Computed values

Calculations on intermetallic TiCo (Pm-3m, No. 221) with DFT (PBE) (remark: doubtful) yield a cell volume V of 26.20 Å³ and a number of formula units Z of 1.

With LAK, we obtain for intermetallic MgCuNiAl (F-43m, No. 216) a cell volume V (16 atoms) of 216.5 Å³.

Calculations on GeBi₂Se₄ (R-3m, No. 166) with rev-vdW-DF2 yield a cell volume V (hexagonal axes, Z = 3) of 539.0 Å³.

With r2SCAN meta-GGA, we obtain for Sr2Pt7ZnP3 (I-4m2) a cell volume V of 450.8 Å³ and a number of atoms in the cell of 26.